First-principles data

r2SCAN+U predicts that nickel ultraphosphate (P21/c) has a bulk-to-shear modulus ratio of 1.10, a P-wave velocity V_P of 5.25 km/s, a shear sound velocity of 3.36 km/s, a Debye-averaged speed of sound of 3.69 km/s, a Debye temperature (Θ_D) of 468 K and a minimum lattice thermal conductivity κ_min of 1.2 W/(m K). r²SCAN gives ZrTiMoPd (F-43m) a real permittivity ε′ at 633 nm of -4.7 and an ε″(633 nm) of 25. r2SCAN+rVV10 predicts that C14H12MnN2O6 (P21/c) has a stiffness matrix element C11 of 139 GPa, a stiffness matrix element C12 of 25.9 GPa, a stiffness matrix element C13 of 29.0 GPa, a stiffness matrix element C22 of 24.1 GPa, a stiffness matrix element C23 of 15.3 GPa and a stiffness matrix element C33 of 22.8 GPa. r2SCAN+rVV10 gives Ca2Sc2Bi2As (I4/mmm) a real permittivity ε′ at 633 nm of 8.5 and an ε″(633 nm) of 11. r²SCAN predicts that Ba3Sr3As2PBr3 (Cm) (+1.2% biaxial strain in the (010) plane) has a lowest zone-center optical phonon frequency (negative if imaginary) of 56.40 cm⁻¹, an average high-frequency dielectric constant of 5.075 and a directionally averaged long-wavelength refractive index of 2.253. r2SCAN+U predicts that VMoF6 (R-3) has a bulk-to-shear modulus ratio of 1.08, a P-wave velocity V_P of 4.08 km/s, a shear sound velocity of 2.63 km/s, a Debye-averaged speed of sound of 2.88 km/s, a Debye temperature (Θ_D) of 363 K and a minimum lattice thermal conductivity κ_min of 0.93 W/(m K). r2SCAN+rVV10 predicts that cubic CdS(110) on OsAs2(010) has an interface separation energy of 0.618 J m-2, a smallest cross-interface atomic separation of 2.22 Å and an interface dipole Δ of 0.137 eV. r²SCAN gives Ti5TaSn2 (I4/mmm) a V_zz at the Ta nucleus of 22.6 ×10²¹ V/m², a Ta quadrupolar asymmetry parameter η_Q of 0.00, a Ta quadrupolar coupling magnitude of 1730 MHz, a highest-frequency Ta NQR line of 371 MHz, a V_zz at the Sn nucleus of -8.27 ×10²¹ V/m² and a Sn quadrupolar asymmetry parameter η_Q of 0.00. r²SCAN predicts that Ni3Rh4Ir2 (C2/m) has an Ir atomic magnetic moment μ(Ir) of 0.18 Bohr magnetons. r²SCAN gives Ca2RhZn2 (Immm) an interband part of Im ε(ω) at a photon energy of 3 eV of 7.1 and an interband part of Im ε(ω) at a photon energy of 5 eV of 3.4. HSE06+SOC predicts that ZrSnTe (P4/nmm) has a ratio of a-axis electrical conductivity to relaxation time at room temperature without doping of 110 ×10¹⁸ per Ω m s, a ratio of a-axis electrical conductivity to relaxation time at 600 K without doping of 160 ×10¹⁸ per Ω m s, a ratio of a-axis electrical conductivity to relaxation time at 900 K without doping of 210 ×10¹⁸ per Ω m s, an undoped electrical conductivity over relaxation time along the c axis at room temperature of 12 ×10¹⁸ per Ω m s, an undoped electrical conductivity over relaxation time along the c axis at 600 K of 15 ×10¹⁸ per Ω m s and an undoped electrical conductivity over relaxation time along the c axis at 900 K of 17 ×10¹⁸ per Ω m s. r2SCAN+U gives Li2NpSnBr8 (P-1) a modulus of the Np atomic spin moment with SO coupling of 2.84 Bohr magnetons and a total spin magnetization with SOC of 2.88 μB per formula unit.